DFT results

Calculations on AsBa₃N (space group #194) with r²SCAN+rVV10 yield an atomic volume of 29.8 Å3/atom.

Calculations on Rh2Co8Ni (space group C2/m) with PBEsol yield an atomic volume of 11.1 Å3/atom.

Calculations on Al₂GaZn₂ (space group #12) with r2SCAN yield an atomic volume of 16.3 Å3/atom.

With r2SCAN, we obtain for Sb₄Sr₅V (space group #187) an atomic volume of 35.7 Å3/atom.

Calculations on CaCuS₂Sn (space group #6) (no spin) with r2SCAN yield an atomic volume of 21.6 Å3/atom.

With r²SCAN+rVV10, we obtain for BiCu₂Rb₄Sb (space group #38) an atomic volume of 35.9 Å3/atom.

With r2SCAN, we obtain for AlGe₃La₂Pt₄ (space group #115) an atomic volume of 19.4 Å3/atom.

Calculations on Al₂CoZr (space group #62) with r2SCAN yield an atomic volume of 15.6 Å3/atom.